Computed values

Formula & Symmetry & Method & Cesium p-band centre (occupied states only) [eV] \\
\hline
Cs2LiGdCl6 & Fm-3m & r2SCAN+rVV10 & -5.75 \\